With r²SCAN, we obtain for Ca1 O5 Sn2 (P-1) an electron effective mass of 0.34 electron masses.
With r2SCAN+D3(BJ), we obtain for Al2 Br6 Ra1 (R3) an electron effective mass of 1.85 electron masses.
Calculations on Al2 Am1 S4 (Cccm) with r²SCAN yield an electron effective mass of 0.60 electron masses.
With r2SCAN+U, we obtain for F6 Fr2 Mo1 (I4/mmm) an electron effective mass of 21.00 electron masses.
With r2SCAN+rVV10, we obtain for antimony trifluoride (R-3) an electron effective mass of 1.70 electron masses.
Calculations on Ag1 P1 S2 (C2/c) with r²SCAN yield an electron effective mass of 1.10 electron masses.
Calculations on Cs2 O5 Os1 (Fmm2) with r2SCAN+rVV10 yield an electron effective mass of 5.00 electron masses.
Calculations on C16H15NO3 (P-1) with r2SCAN+rVV10 yield an electron effective mass of 25.00 electron masses.
With r2SCAN+rVV10, we obtain for C9H14N2O2 (P21) an electron effective mass of 3.90 electron masses.
With r²SCAN, we obtain for monoclinic aluminum niobate an electron effective mass of 1.90 electron masses.
With r²SCAN, we obtain for ordered K0.5Na0.5ZnP (P-3m1) an electron effective mass of 0.40 electron masses.
With r2SCAN+rVV10, we obtain for Ba6N3IBr2 (P-3m1) an electron effective mass of 0.60 electron masses.
Calculations on Ag2 Cd1 Si1 Te4 (I-42m) with HSE06 yield an electron effective mass of 0.11 electron masses.
With r2SCAN+U, we obtain for Co1 O8 P2 Ti1 (P1) an electron effective mass of 26.00 electron masses.
Calculations on CmHO (F-43m) with r²SCAN yield an electron effective mass of 1.20 electron masses.
With r²SCAN, we obtain for Am1 Np1 O6 Ra2 (Fm-3m) an electron effective mass of 7.40 electron masses.
Calculations on I1 Sb5 Sr8 (I-4) with r2SCAN+rVV10 yield an electron effective mass of 1.30 electron masses.
Calculations on Cs2 F12 Li1 Ti3 (R-3m) with r2SCAN+U yield an electron effective mass of 23.00 electron masses.
Calculations on (C6H10N2)(ClO4)2 (P-1) with r2SCAN+rVV10 yield an electron effective mass of 4.60 electron masses.
Calculations on Bi3 Cs4 Na4 Sb1 Tl4 (R3m) with GGA-PBEsol (remark: doubtful: the gap is so narrow that the bands may be inverted) yield an electron effective mass of 0.28 electron masses.
With r²SCAN, we obtain for Hg2 Mg1 S1 Se2 (P1) an electron effective mass of 0.06 electron masses.
Calculations on Br2 I4 Rb2 Tc1 (C2/m) with r2SCAN+rVV10 yield an electron effective mass of 3.10 electron masses.
Calculations on Cs3 La1 S6 Sm2 (C2/m) with r2SCAN+rVV10 yield an electron effective mass of 0.53 electron masses.
Calculations on Li1 Pb1 Sb1 (P4/nmm) with r²SCAN yield an electron effective mass of 0.16 electron masses.